Calculations on Ti4NbC4 (I4/m) with r²SCAN yield a V/N of 11.5 Å^3/atom. Calculations on trigonal NiMn2O8 (nickel manganese oxide) (P-3, trigonal) with r2SCAN+U+rVV10 yield a V/N of 13.0 Å^3/atom.